Calculated properties

| Formula | Symmetry | Method | Volume of the conventional unit cell [Å³] | Number of atoms in the cell |
|---|---|---|---|---|
| hexagonal Ti$_4$Au$_2$SiC$_2$ | P6$_3$/mmc, No. 194 | PBEsol | 243.4 | 18 |